We ran DFT-HSE06 on Ag3GeCl2F6 [C2/m] and found that its calculated Eg (one spin channel) is 3.82 eV.